crystal  space group  case  theory  remark  result
AmOSbZn  P4/nmm  -  r2SCAN meta-GGA  -  field gradient Vzz (Zn) -0.87 ×10²¹ V/m²; field gradient's asymmetry (Zn) 0.00; quadrupole coupling size (Zn) 2.57 MHz; highest NQR line (Zn) 0.772 MHz; field gradient Vzz (Sb) -3.96 ×10²¹ V/m²; field gradient's asymmetry (Sb) 0.00
Mo3W5  I-4m2  -  DFT (PBEsol)  -  lowest optical phonon at the zone centre (negative if imaginary) 130.4 cm⁻¹; resistivity from phonons at 300 K (in the basal plane) 5.733 μΩ cm; resistivity from phonons at 300 K (along c) 5.826 μΩ cm; electron-phonon coupling constant λ 0.323; electrons' mean free path at 300 K 14.59 nm
NdMn2Si2  I4/mmm  Mn 2p3/2 core level  HSE06 hybrid DFT  -  binding energy from the Fermi level 637.70 eV
FK2ORb  P21/m  -  r2SCAN meta-GGA  -  hole mass (along b) 3.0 m_e; hole mass (along [101]) 23 m_e
BAl4As4Sb  I-4m2  +3% shear strain between [100] and [001]  HSE06 hybrid DFT  -  lowest optical phonon at the zone centre (negative if imaginary) 60.76 cm⁻¹
Au2Ba3Br2O4Sr  Cm  with the lattice vectors of Ba3SrAu2O4I2  r2SCAN meta-GGA  -  lowest optical phonon at the zone centre (negative if imaginary) 38.39 cm⁻¹; mean electronic relative permittivity 3.489; long-wavelength refractive index (mean over directions) 1.868
a-Zr0.9Y0.1O1.95–silicon interface  -  -  dielectric-dependent PBE0  a learned potential made the glass; this method failed its lab check  calculated insulator gap 5.485 eV
Ti2PdAu  P4/mmm  -  r2SCAN meta-GGA  -  sizes of spin moments (with spin-orbit coupling, Ti) 0.76 μB
AlNb4Ta2  C2/m  -  r2SCAN meta-GGA  -  mean distance from the Al site to its 14 nearest neighbours 3.025 Å
Co2LaPSi  I4mm  -  r2SCAN meta-GGA  -  plasma frequency 4.05 eV; rms Fermi velocity 4.50 ×10⁵ m/s; resistivity times mean free path 14.4 ×10⁻¹⁶ Ω m²; lowest plasma frequency 3.58 eV; highest plasma frequency 4.85 eV; resistivity times mean free path along best axis 10.6 ×10⁻¹⁶ Ω m²
calcium subnitride  R-3m  -  B3LYP  -  isotropic shear modulus 15.0 GPa; isotropic Young's modulus 39.4 GPa; isotropic Poisson's ratio 0.313; elastic constant C11 105 GPa; elastic constant C12 29.5 GPa; elastic constant C13 4.3 GPa
Mg2Ga  P-62m  -  r2SCAN meta-GGA  -  mean Bader charge (Mg) 1.46 e; mean Bader charge (Ga) -2.92 e
strontium metavanadate  C2/m  strontium vacancy defect (Va(Sr)), under the most favorable growth conditions for the defect  r2SCAN with HSE06 band edges  The perfect crystal gains by a distortion that a defect or a carrier set off in another calculation, so it is probably unstable at 0 K, and these numbers are for the undistorted form  formation energy with Fermi level at valence band top (charge +4) -2.52 eV; formation energy with Fermi level at valence band top (charge +3) -2.02 eV; formation energy with Fermi level at valence band top (charge +2) -0.64 eV; formation energy with Fermi level at valence band top (charge +1) 1.16 eV; formation energy with Fermi level at valence band top (charge 0) 2.62 eV; formation energy with Fermi level at valence band top (charge -2) 5.42 eV
SrTe3Tl4  I4/mcm  -  HSE06 hybrid DFT  -  calculated band gap 0.7 eV
CsSn3Cl8  Cm  -  r2SCAN+rVV10  -  formation energy -1.3 eV/atom
amorphous W62N38  -  -  r2SCAN meta-GGA  a learned potential made the glass; not converged  thermopower at 300 K -3.3 μV/K
spinel O4Sc2Zn  -  (111) facet  r2SCAN meta-GGA  -  surface energy 1.6 J/m2
cesium hexachlorotitanate(III)  C2/c  -  r2SCAN+U+rVV10  -  elastic constant (C46) -0.8 GPa
Ge2SnTe4  C2/m  -0.8% biaxial strain in the (001) plane  DFT (PBEsol)  -  density of states within about 0.2 eV of the Fermi level 0.368 states/eV per atom; energy relative to the unstrained cell 0.868 meV/atom; mean in-plane stress, positive in tension -0.556 GPa
Ga2GeTe  I-42d  -  TASK  -  hole mass (harmonic mean over directions) 0.139 m_e
Ho3K4Se8Sm  R-3m  -  r2SCAN+rVV10  -  distance to the next valence band 0.00 eV
gadolinium tantalate (010) [P2/c] covered by zinc sulfide (110) [F-43m]  -  -  r2SCAN+rVV10  -  work of separation 0.579 J/m²; shortest distance across 2.06 Å; interface dipole 0.600 eV
K2O6Si2Zn  C2221  p-type conduction  r2SCAN with spin–orbit coupling  The holes are so heavy that they may hop rather than move in bands, which the calculation assumes  Seebeck coefficient at 300 K (doping 1e+18 per cm³) 738 μV/K; Seebeck coefficient at 300 K (doping 1e+19 per cm³) 540 μV/K; Seebeck coefficient at 300 K (doping 1e+20 per cm³) 344 μV/K; Seebeck coefficient at 300 K (doping 1e+21 per cm³) 161 μV/K
AsBr6CdCs  P312  -  r2SCAN+rVV10  -  field gradient Vzz (Cs) -6.09 ×10²¹ V/m²; field gradient's asymmetry (Cs) 0.00; quadrupole coupling size (Cs) 0.505 MHz; highest NQR line (Cs) 0.108 MHz; field gradient Vzz (Cd) 0.56 ×10²¹ V/m²; field gradient's asymmetry (Cd) 0.00
AlIn2P3  I-4m2  p-type conduction  HSE06 with spin–orbit coupling  -  Seebeck coefficient at 600 K (doping 1e+18 per cm³) 595 μV/K; Seebeck coefficient at 600 K (doping 1e+19 per cm³) 398 μV/K; Seebeck coefficient at 600 K (doping 1e+20 per cm³) 218 μV/K; Seebeck coefficient at 600 K (doping 1e+21 per cm³) 92 μV/K
Ag2AlBSe4  I-4  CB electrons  r2SCAN with spin–orbit coupling  -  Seebeck coefficient at 300 K (doping 1e+18 per cm³) -261 μV/K; Seebeck coefficient at 300 K (doping 1e+19 per cm³) -99 μV/K; Seebeck coefficient at 300 K (doping 1e+20 per cm³) -26 μV/K
Bi2B9S9  P2/m  -  r2SCAN+rVV10  -  magnetic moment 0.0 μB/atom
NiPdTe4  P2/m  -  r2SCAN+rVV10  -  field gradient Vzz (Ni) -0.92 ×10²¹ V/m²; field gradient's asymmetry (Ni) 0.85; quadrupole coupling size (Ni) 3.59 MHz; highest NQR line (Ni) 2.00 MHz; field gradient Vzz (Pd) 1.95 ×10²¹ V/m²; field gradient's asymmetry (Pd) 0.28
Ca4RhZn  C2/c  -  r2SCAN meta-GGA  -  resistivity times mean free path along worst axis 35.2 ×10⁻¹⁶ Ω m²
Bi2S2Se  Immm  p-type conduction  r2SCAN with spin–orbit coupling  The undoped crystal's own electrons and holes change the coefficient by 10 μV/K or more up to 10¹⁹ per cm³ at 600 K and up to 10²⁰ at 900 K, and the second set's often at heavier doping and lower temperature too. Those values, of which some even have their sign reversed, hang on the gap, and on giving electrons and holes the same relaxation time. r2SCAN usually makes a gap too narrow. HSE06 gives these bands a gap of 0.41 eV  Seebeck coefficient at 900 K (doping 1e+18 per cm³) -57 μV/K; Seebeck coefficient at 900 K (doping 1e+19 per cm³) 50 μV/K; Seebeck coefficient at 900 K (doping 1e+20 per cm³) 246 μV/K; Seebeck coefficient at 900 K (doping 1e+21 per cm³) 104 μV/K
strontium gallate  Ama2  -  r2SCAN meta-GGA  -  density 4.71 g/cm³
BaDyFe4O7  P21  -  r2SCAN+U  -  bulk over shear modulus 3.11; longitudinal sound speed 5.38 km/s; transverse sound speed 2.55 km/s; mean sound speed 2.87 km/s; Debye temperature 356 K; minimum lattice thermal conductivity 1.0 W/(m K)